Calculated properties

compound & symmetry & theory & result \\
\hline
Cu$_{2}$Hg$_{2}$Sc$_{2}$TeS$_{5}$ & P1 & PET-OMAD-S (machine-learned potential) & unit-cell volume 276.4 Å³; number of atoms in the cell 12; volume per atom 23.03 Å³ \\
W$_{4}$Tc & P4$_{2}$/mmc & DFT (r2SCAN) & conventional cell volume 629.6 Å³; number of formula units Z 8 \\